At the PBEsol+D3(BJ) level, monoclinic BeCuGaS3 in Cm, No. 8 shows a cell volume V of 198.8 Å³, a number of atoms in the cell of 12 and a volume per atom of 16.57 Å³.
According to r²SCAN, monoclinic AlV3O9 in C2/c, No. 15 has a unit cell volume (52 atoms) of 756.1 Å³ and a volume per atom of 14.54 Å³.
At the GGA-PBEsol level, tetragonal Ti2Mo2N3 in I4/mmm, No. 139 shows a unit cell volume of 146.7 Å³ and a number of atoms in the cell of 14.
At the SevenNet-l3i5 (machine-learned potential) level, corundum-type indium oxide shows a volume of the unit cell (hexagonal axes, 30 atoms) of 398.2 Å³.
According to r²SCAN, Ni3Ag in I4/mmm has a unit cell volume (16 atoms) of 194.3 Å³ and a volume per atom of 12.14 Å³.
At the GGA-PBEsol level, SrZrN2 in R-3m shows a unit cell volume (hexagonal axes, 12 atoms) of 170.8 Å³.
According to r²SCAN, Pb3Sc4O9 in R3 has a unit cell volume (hexagonal axes) of 672.8 Å³ and a number of atoms in the cell of 48.
According to r²SCAN, cubic Ti4Ni3Sn4 in P-43m, No. 215 has a cell volume of 200.6 Å³ and a number of atoms in the cell of 11.
At the GFN1-xTB (tight binding) level, monoclinic GaAl3P3As in Cm, No. 8 shows a volume of the unit cell (16 atoms) of 346.8 Å³.
At the r²SCAN+rVV10 level, orthorhombic YScHfSe5 in Cmc2_1, No. 36 shows a unit cell volume of 774.7 Å³ and a number of formula units Z of 4.
According to r²SCAN, tetragonal Ti2Co in I4/mmm, No. 139 has a unit cell volume of 86.71 Å³ and a number of atoms in the cell of 6.
At the PET-OMAD-S (machine-learned potential) level, monoclinic TaNbW2Se8 in Pm, No. 6 shows a unit cell volume (12 atoms) of 238.1 Å³.
At the GGA-PBEsol level, CsCl-type cesium iodide shows a volume of the unit cell of 91.28 Å³ and a number of formula units Z of 1.
According to r²SCAN+U, MgZnFe4O8 in F-43m has a cell volume of 605.4 Å³ and a number of formula units Z of 4.
At the r²SCAN+rVV10 level, triclinic LaBi15W8O48 in P1, No. 1 shows a unit-cell volume (Z = 1) of 965.5 Å³.
According to AM05, trigonal Cu2Ga3 in P-3m1, No. 164 has a volume of the unit cell (Z = 1) of 74.21 Å³.
According to PET-MAD-S 1.6 (machine-learned potential), rhombohedral Hg3ZnSe2Te2 in R3m, No. 160 has a conventional cell volume (hexagonal axes) of 739.0 Å³, a number of atoms in the cell of 24 and a volume per atom of 30.79 Å³.
According to r²SCAN0, monoclinic NaAg2GaF6 in P2_1/c, No. 14 has a cell volume of 255.6 Å³ and a number of formula units Z of 2.
According to HSE06+D3(BJ), rhombohedral SnZnSe2 in R3m, No. 160 has a cell volume V (hexagonal axes) of 312.0 Å³, a number of formula units Z of 3 and a volume per atom of 26.00 Å³.
At the HISS level, CuNb3O8 in C2/c shows a volume of the unit cell (Z = 4) of 558.9 Å³.
According to MACE-MPA-0 (machine-learned potential), V2Rh2In in I4/mmm has a volume of the unit cell of 151.2 Å³, a number of formula units Z of 2 and a volume per atom of 15.12 Å³.
At the LDA level, orthorhombic Ga2Al2PSb3 in Fmm2, No. 42 shows a unit-cell volume of 836.5 Å³, a number of atoms in the cell of 32 and a volume per atom of 26.14 Å³.
At the HSE level, LaVN2 in P4/mmm shows a volume of the conventional unit cell (Z = 1) of 53.64 Å³.
According to r²SCAN, BaCaThO4 in Pmc21 has a volume of the conventional unit cell of 240.5 Å³, a number of formula units Z of 2 and a volume per atom of 17.18 Å³.